First-principles data

HSE06 hybrid DFT run on InAl(BO3)2 in R-3 finished: unit cell volume (hexagonal axes, 30 atoms) = 273.3 Å³
DFT (PBEsol) run on lithium metathioborate in I-42d, #122 finished: unit cell volume (16 atoms) = 231.5 Å³
MACE-MPA-0 (machine-learned potential) run on HfCa2S4 in I4/mmm, #139 finished: unit cell volume = 341.6 Å³, number of formula units Z = 2
vdW-DF-cx run on SnCdCa2S4 in Pmmm, #47 finished: unit cell volume (Z = 1) = 178.6 Å³
SevenNet-0 (machine-learned potential) run on CuAsTe in Pmn21, #31 finished: unit cell volume = 127.4 Å³, number of formula units Z = 2
r²SCAN+rVV10 run on NbWSeTe3 in P3m1, #156 finished: unit-cell volume = 302.0 Å³, number of atoms in the cell = 12
r2SCAN meta-GGA run on NbLaCa2O6 in C2/m, #12 finished: conventional cell volume (Z = 2) = 285.7 Å³
HSE06 hybrid DFT run on Ti3GaC2 in P63/mmc finished: unit cell volume (12 atoms) = 148.2 Å³, volume per atom = 12.35 Å³